formula; symmetry; theory; imaginary part of the interband dielectric function averaged over 800–2500 nm; mean absorption cross section per unit volume of a small sphere in water at wavelengths from 700 to 1350 nm [μm² per μm³]; mean absorption cross section per unit volume of a small sphere in water at wavelengths from 400 to 700 nm [μm² per μm³]
Sc5Pt2Sb; I4/mcm; DFT (r2SCAN); 36.5; 6.2; 17.5